Within r²SCAN, triclinic Pd2Au2Zn5 intermetallic [#2] is found to have a convex hull distance ΔE_hull of 42 meV atom⁻¹, a cohesive energy Ec of 2.83 eV/atom, an electronic DOS g(EF) of 0.26 per eV per atom, a bare electronic specific heat coefficient γ of 5.49 mJ/(mol K²), a crystallographic density Dx of 11.57 g/cm^3 and a formation enthalpy with spin-orbit coupling of -0.348 eV/atom.
tetragonal Cu2InGaS4 (copper indium gallium sulfide) [#121] was studied in r²SCAN, where its vib. entropy (50 K) equals 30.4 J/(mol K), its vib. entropy (100 K) equals 86.4 J/(mol K), its vib. entropy (200 K) equals 180.8 J/(mol K), its vib. entropy (298 K) equals 250.4 J/(mol K), its vib. entropy (600 K) equals 382.4 J/(mol K) and its vib. entropy (1000 K) equals 482.4 J/(mol K).
cubic manganese monosilicide (MnSi) [#221] was studied in GGA-PBEsol, where its mean coefficient of linear thermal expansion at T = 300 K equals 10.54 ppm/K, its Gruneisen gamma at 300 K equals 2.249, its constant-pressure heat capacity (Cp) at 300 K equals 45.44 J/(mol K) and its S at 298.15 K equals 45.46 J/(mol K). When MnSi (P213) is measured, the heat capacity is 45.93 J/(mol K) (298.15 K) and the standard entropy is 46.5 J/(mol K) (298 K).
MoNiP [P-62m] was studied in PBEsol+DMFT, where its Sommerfeld parameter γ equals 7.107 mJ/(mol K²).
LiLu2AgMg8S12 [C2] (element: Ag) was studied in r²SCAN, harmonic, where its band-edge frequency ratio f_upper/f_lower of the first phononic bandgap calculated with r2SCAN (1 if no gap exists) equals 1.09, its zero-point energy (r2SCAN) equals 38.6 meV atom⁻¹, its S_vib(298 K, r2SCAN) equals 682 J/(mol K), its Ag phonon band center from r2SCAN equals 62 1/cm, its ⟨F⟩_Ag (r²SCAN) equals 30 N/m and its r2SCAN rms vibrational amplitude of Ag per Cartesian direction at 0 K equals 0.052 Å.
Within r²SCAN, tetragonal Ti2FePd intermetallic [#123] is found to have a convex hull distance ΔE_hull of 0.0 meV atom⁻¹, a cohesive energy Ec of 4.93 eV/atom, an electronic DOS g(EF) of 0.64 per eV per atom, a bare electronic specific heat coefficient γ of 6.08 mJ/(mol K²) and a crystallographic density Dx of 7.34 g/cm^3.
trigonal TaWMo2N4 (tantalum tungsten molybdenum nitride) [#164] (at p = 6 GPa) was studied in PBEsol+DMFT, where its Sommerfeld parameter γ equals 6.904 mJ/(mol K²).
Within r²SCAN, tetragonal AlRh2O6 (aluminum rhodium oxide) [#136] is found to have a convex hull distance ΔE_hull of 41 meV atom⁻¹, a cohesive energy Ec of 5.02 eV/atom, an electronic DOS g(EF) of 0.31 per eV per atom, a bare electronic specific heat coefficient γ of 6.66 mJ/(mol K²) and a crystallographic density Dx of 6.15 g/cm^3.
Within r²SCAN, Cu5Sn4 with Zn on 2 of 12 Sn sites is found to have a (V_compound − V_elements)/V_elements of -5.05 %, a heat of formation of -0.0360 eV/atom and an energy with respect to the most stable combination of other phases of 0.019 eV/atom.
rhombohedral Sc4PdPtCu2 intermetallic [#166] was studied in r²SCAN, where its convex hull distance ΔE_hull equals 3 meV atom⁻¹, its cohesive energy Ec equals 4.92 eV/atom, its electronic DOS g(EF) equals 0.67 per eV per atom, its bare electronic specific heat coefficient γ equals 12.64 mJ/(mol K²), its crystallographic density Dx equals 7.27 g/cm^3 and its formation enthalpy with spin-orbit coupling equals -0.712 eV/atom.
Within PBEsol+DMFT, orthorhombic CrRu2 intermetallic [#62] is found to have a Sommerfeld parameter γ of 4.584 mJ/(mol K²).
tetragonal ZrNi2Ge2 (zirconium nickel germanide) [#129] was studied in r²SCAN, where its convex hull distance ΔE_hull equals 59 meV atom⁻¹, its cohesive energy Ec equals 5.12 eV/atom, its electronic DOS g(EF) equals 0.40 per eV per atom, its bare electronic specific heat coefficient γ equals 4.65 mJ/(mol K²) and its crystallographic density Dx equals 8.06 g/cm^3.
orthorhombic CoSc2IrO8 (cobalt scandium iridium oxide) [#65] was studied in r²SCAN+U, where its constant-volume heat capacity at 50 K equals 25 J/(mol K), its constant-volume heat capacity at 100 K equals 85 J/(mol K), its constant-volume heat capacity at 200 K equals 179 J/(mol K), its constant-volume heat capacity at 298 K equals 228 J/(mol K), its constant-volume heat capacity at 600 K equals 277 J/(mol K) and its constant-volume heat capacity at 1000 K equals 292 J/(mol K).
Within r²SCAN, triclinic AsHO5Zn2 [#2] is found to have a constant-volume heat capacity at 50 K of 28.8 J/(mol K), a constant-volume heat capacity at 100 K of 69.3 J/(mol K), a constant-volume heat capacity at 200 K of 124.2 J/(mol K), a constant-volume heat capacity at 298 K of 155.7 J/(mol K), a constant-volume heat capacity at 600 K of 195.3 J/(mol K) and a constant-volume heat capacity at 1000 K of 208.8 J/(mol K).
Within r²SCAN, Sc8O3N5 [R-3m] is found to have a convex hull distance ΔE_hull of 0.0 meV atom⁻¹, a cohesive energy Ec of 6.69 eV/atom, an electronic DOS g(EF) of 0.24 per eV per atom, a bare electronic specific heat coefficient γ of 9.0 mJ/(mol K²) and a crystallographic density Dx of 4.43 g/cm^3.
FeSn with Au on 4 of 12 Fe sites and Zn on 1 of 12 Sn sites was studied in r²SCAN (remark: it fails the test of stability), where its (V_compound − V_elements)/V_elements equals -1.82 %, its heat of formation equals 0.0468 eV/atom and its energy with respect to the most stable combination of other phases equals 0.1354 eV/atom.
La6ZnGa3 [P21/m] was studied in r²SCAN, where its convex hull distance ΔE_hull equals 59 meV atom⁻¹, its cohesive energy Ec equals 3.81 eV/atom, its electronic DOS g(EF) equals 0.76 per eV per atom, its bare electronic specific heat coefficient γ equals 18.0 mJ/(mol K²) and its crystallographic density Dx equals 6.49 g/cm^3.
Within PBEsol+DMFT, rhombohedral NbCo3NiAg intermetallic [#160] (at p = 6 GPa) is found to have a Sommerfeld parameter γ of 41.814 mJ/(mol K²).
Ti3Te [Pm-3n] (+1% uniaxial strain along [001]) was studied in PBEsol+DMFT, where its Sommerfeld parameter γ equals 19.464 mJ/(mol K²).
trigonal MoO2Si [#156] (at p = 1 GPa) was studied in PBEsol+DMFT, where its Sommerfeld parameter γ equals 3.244 mJ/(mol K²).
Within PBEsol+DMFT, tetragonal NiOsAl4B4 (nickel osmium aluminum boride) [#83] is found to have a Sommerfeld parameter γ of 4.68 mJ/(mol K²).
Within r²SCAN, tetragonal MgWRh6 intermetallic [#123] is found to have a convex hull distance ΔE_hull of 0.0 meV atom⁻¹, a cohesive energy Ec of 5.59 eV/atom, an electronic DOS g(EF) of 0.81 per eV per atom, a bare electronic specific heat coefficient γ of 15.36 mJ/(mol K²), a crystallographic density Dx of 12.14 g/cm^3 and a formation enthalpy with spin-orbit coupling of -0.290 eV/atom.
2H-niobium diselenide (NbSe2) ((0001) plane strained biaxially by +3%) was studied in PBEsol+DMFT, where its Sommerfeld parameter γ equals 10.290 mJ/(mol K²). In experiments on unstrained NbSe2 (P63/mmc), the Sommerfeld coefficient is 20.49 mJ/(mol K²).
InGa2Al2 [P4/mbm] was studied in r²SCAN, where its convex hull distance ΔE_hull equals 110 meV atom⁻¹, its cohesive energy Ec equals 2.94 eV/atom, its electronic DOS g(EF) equals 0.39 per eV per atom, its bare electronic specific heat coefficient γ equals 4.60 mJ/(mol K²) and its crystallographic density Dx equals 5.40 g/cm^3.
Within GGA-PBEsol, orthorhombic Ir2Pt intermetallic [#71] is found to have a lowest zone-center optical phonon frequency (negative if imaginary) of 111.7 1/cm, a mean coefficient of linear thermal expansion at T = 300 K of 6.789 ppm/K, a Gruneisen gamma at 300 K of 2.517, a constant-pressure heat capacity (Cp) at 300 K of 75.63 J/(mol K) and a S at 298.15 K of 111.27 J/(mol K).
Within r²SCAN, IrPd2In4 [I4/mmm] is found to have a convex hull distance ΔE_hull of 89 meV atom⁻¹, a cohesive energy Ec of 3.93 eV/atom, an electronic DOS g(EF) of 0.58 per eV per atom, a bare electronic specific heat coefficient γ of 9.52 mJ/(mol K²), a crystallographic density Dx of 10.69 g/cm^3 and a formation enthalpy with spin-orbit coupling of -0.366 eV/atom.
orthorhombic Ca4Ni intermetallic [#72] was studied in r²SCAN, where its convex hull distance ΔE_hull equals 69 meV atom⁻¹, its cohesive energy Ec equals 2.58 eV/atom, its electronic DOS g(EF) equals 0.74 per eV per atom, its bare electronic specific heat coefficient γ equals 8.75 mJ/(mol K²) and its crystallographic density Dx equals 2.16 g/cm^3.
Within r²SCAN+U, quasi-harmonic to first order, at constant pressure, with the electrons' part, if any, Cr4SiS8 [F-43m] is found to have a r2SCAN+U isobaric heat capacity at 300 K of 283 J/(mol K).
Within r²SCAN, orthorhombic Sc12Cu5Bi intermetallic [#71] is found to have a convex hull distance ΔE_hull of 39 meV atom⁻¹, a cohesive energy Ec of 4.14 eV/atom, an electronic DOS g(EF) of 0.70 per eV per atom, a bare electronic specific heat coefficient γ of 29.5 mJ/(mol K²), a crystallographic density Dx of 4.72 g/cm^3 and a formation enthalpy with spin-orbit coupling of -0.236 eV/atom.
perovskite NdO3Ti was studied in r²SCAN+U, where its vib. entropy (50 K) equals 6.5 J/(mol K), its vib. entropy (100 K) equals 24.5 J/(mol K), its vib. entropy (200 K) equals 66.5 J/(mol K), its vib. entropy (298 K) equals 103.0 J/(mol K), its vib. entropy (600 K) equals 180.0 J/(mol K) and its vib. entropy (1000 K) equals 241.5 J/(mol K).
orthorhombic BaPt2Sn intermetallic [#59] was studied in r²SCAN, where its convex hull distance ΔE_hull equals 46 meV atom⁻¹, its cohesive energy Ec equals 4.99 eV/atom, its electronic DOS g(EF) equals 0.42 per eV per atom, its bare electronic specific heat coefficient γ equals 3.92 mJ/(mol K²), its crystallographic density Dx equals 10.34 g/cm^3 and its formation enthalpy with spin-orbit coupling equals -0.779 eV/atom.
Within PBEsol+DMFT, the (110) surface of VWGeSi3 [P4mm] (4.5 Å film) is found to have a Sommerfeld parameter γ of 14.922 mJ/(mol K²).